Calculated properties

AlBa2BiO6 (Fm-3m) / HSE06 hybrid DFT / volume of the unit cell 530.6 Å³ / number of atoms in the cell 40
TiZr (P-3m1) / DFT (PBE) / volume of the unit cell 81.76 Å³ / number of formula units Z 2
GeSi3Ta2 (Amm2) / DFT (PBEsol) / volume of the unit cell 177.2 Å³ / number of atoms in the cell 12
FeINaO6 (P312) / r2SCAN meta-GGA / volume of the unit cell (Z = 1) 112.6 Å³